Calculated properties

[HSE06+D3] Hg₂Ru₂O₇ pyrochlore: magnetic moment per atom = 0.00 μB per atom
[r²SCAN] Y₆RuAg₅ [Cmmm, No. 65]: bulk elastic modulus = 77 GPa
[r2SCAN+rVV10] Cs2PtS2 [Immm]: max. principal κL (300 K, BTE, r2SCAN) = 10.00 W/(m·K)
[r²SCAN] trisodium trithioarsenite [P2₁3, No. 198]: computed electronic band gap = 2.89 eV
[r2SCAN+U] LiTl₂UCl₆ [P2₁/c, No. 14]: U-projected spin moment magnitude from a calculation with spin-orbit coupling = 2.60 μ_B, total spin moment (SOC included) = 2.90 μB per formula unit
[PBEsol] wurtzite InAs [P63mc], Ge substituting for In, 1 in 18 (remark: doubtful): ΔE_sub = 0.82 eV
[r²SCAN] Sc₂ZrRh [P4/mmm, No. 123]: bare conduction-electron plasma energy Ep = 3.35 eV, smallest eigenvalue of the unscreened plasma frequency tensor = 2.65 eV, first (lowest) plasmon energy = 8.65 eV, negative of the ratio of the real to the imaginary part of the permittivity at 633 nm = 0.05, fraction of incident sunlight absorbed by an opaque specimen = 41 %, T_lum (film thickness 10 nm) = 26 %
[r2SCAN+rVV10] CrSnV3Te8 [R3m]: magnetic moment per atom = 0.67 μB per atom
[r²SCAN] DyFe₂SiC [Cmcm, No. 63], (100) facet, outermost layer DyFe₂SiC, subsurface DyFe₂SiC: specific surface energy = 2.26 J/m^2
[r2SCAN+rVV10] WV₃Se₈ [Cm, No. 8]: magnetic moment per atom = 0.22 μB per atom
[PBEsol] TiRhPtZn [I-4m2]: average DOS within approximately ±0.4 eV of the Fermi level = 0.589 states/eV per atom, maximum zone-centre phonon frequency ω_max of the modelled cell = 281.1 1/cm
[r²SCAN] Sc₃Ag₂Al [Cmmm, No. 65]: 44 component of the elastic stiffness tensor in Voigt notation = 53.6 GPa, 55 component of the elastic stiffness tensor in Voigt notation = 64.9 GPa, 66 component of the elastic stiffness tensor in Voigt notation = 15.9 GPa
[r2SCAN+rVV10] Rb₂TaOCl₅ [I4mm, No. 107]: formation enthalpy = -2.20 eV per atom
[r²SCAN] PbTaS2 [P63/mmc], (10-10) surface, ending in half a plane of Pb2S4 over Ta: work function Φ = 4.51 eV
[HSE06] wurtzite InSb [P63mc], +2.25% shear strain between [11-20] and [0001] (remark: doubtful: the k-mesh, or the interpolation on it, may be too coarse): strain energy per atom = 1.302 meV atom⁻¹, shear component of the stress tensor = 0.521 GPa
[r2SCAN with HSE06 band edges] CsRb₂CdH₅ [I4/mcm, No. 140], rubidium monovacancy, in equilibrium with the phases into which the crystal would decompose (remark: further charges may be stable): formation energy ΔEf with the Fermi level at the center of the bandgap = 1.45 eV
[r2SCAN+rVV10 with HSE06 band edges] hexagonal ZnS(101̄0) [4H polytype]/tetragonal SrS₂(100): valence band offset Ev(ZnS) − Ev(SrS₂) = -1.37 eV, conduction band offset Ec(ZnS) − Ec(SrS₂) = -0.31 eV
[r²SCAN] LaTiN₂ [P4/mmm, No. 123]: cell volume per atom = 14.5 Å³/atom
[r²SCAN] Zr₂CoP [Amm2, No. 38] (remark: With all its spins parallel, the crystal lies 15 meV per spin above this order in r2SCAN, which is far less than in the model. So its spins don't follow the model, and none of these values can be relied on): avg. spin mag. moment per Co (own + induced) = 1.43 μ_B
[r²SCAN] Cr₅Rh₆Ga [Immm, No. 71]: gallium electric field gradient (Vzz) = 1.32 ×10²¹ V/m², quadrupole asymmetry parameter for gallium = 0.69, abs(CQ) for Ga = 5.46 MHz, highest nuclear quadrupole resonance frequency of gallium = 2.94 MHz
[r²SCAN] Sc₆In₂N [Fm3̄m, No. 225], +3% biaxial strain in the (111) plane, other dimensions held: mean nearest-neighbour (NN) spacing = 2.448 Å, min. Sc–1NN distance = 2.228 Å, maximum distance from Sc to its first-shell neighbors = 2.228 Å
[r²SCAN] SrTi₅O₁₁ [Pnma, No. 62]: bulk elastic modulus = 179 GPa
[r²SCAN] V₅Pd [Cmmm, No. 65]: formation enthalpy = -0.10 eV per atom
[r²SCAN] Ba2Pd4Ga3Ge [P-4m2]: Drude plasma energy ħΩ_p = 4.18 eV, vF,rms = 5.10 ×10⁵ m/s, resistivity–mean free path product (ρλ) = 15.5 ×10⁻¹⁶ Ω m², lowest Drude plasma frequency = 2.35 eV, maximum plasma frequency = 4.84 eV, best-axis ρλ = 11.6 ×10⁻¹⁶ Ω m²
[r²SCAN] huntite-type neodymium aluminium borate (remark: signs depend on the cell's orientation): clamped-ion electro-optic coefficient r11 = 0.78 pm/V, clamped-ion electro-optic coefficient r41 = 0.00 pm/V
[r²SCAN] ordered Cs₀.₅Rb₀.₅Au [Amm2, No. 38]: ΔE_hull = 6 meV atom⁻¹, cohesive energy = 2.41 eV per atom, volumetric mass density = 6.65 g cm⁻³, ΔEf with SOC = -0.300 eV per atom
[r²SCAN] Mg₄B₆O₁₃ [I4̄3m, No. 217]: ε_inf = 2.71, ionic dielectric constant = 4.03, refractive index n = 1.65, Δn = 0.000, reflectance in the transparent region below the gap = 0.060, electronic polarisability = 18.2 Å³ per formula unit
[r²SCAN] La₂Y [R3̄m, No. 166]: magnetic moment per atom = 0.34 μB per atom
[r²SCAN] CsRbMgPb [P2₁/m, No. 11]: cesium electric field gradient (Vzz) = -4.75 ×10²¹ V/m², quadrupole asymmetry parameter for cesium = 0.09, abs(CQ) for Cs = 0.394 MHz, highest nuclear quadrupole resonance frequency of cesium = 0.084 MHz, rubidium electric field gradient (Vzz) = -2.13 ×10²¹ V/m², quadrupole asymmetry parameter for rubidium = 0.67
[r²SCAN] Ca2HfTiO6 [P21/c]: m* of holes at 4° from the normal to (001) = 1.2 m₀, hole effective mass along b = 2.9 m₀, hole effective mass at 4° from the a axis = 3.1 m₀
[PBEsol] Cd₃Zn₄Te₇ [R3m, No. 160] (remark: doubtful): relative permittivity εr (electronic contribution, averaged over directions) = 9.174, direction-averaged lattice contribution to the thermal conductivity at 300 K = 4.359 W/(m·K), lattice thermal conductivity perpendicular to the c axis at 300 K = 4.668 W/(m·K), κL along the c axis at 300 K = 3.743 W/(m·K), average κL at 300 K (isotopically pure) = 4.449 W/(m·K), isotropically averaged refractive index n(λ → ∞) = 3.029
[LDA] HfNb5 [Cmmm]: lowest optical phonon frequency at Γ (imaginary shown as negative) = 93.96 1/cm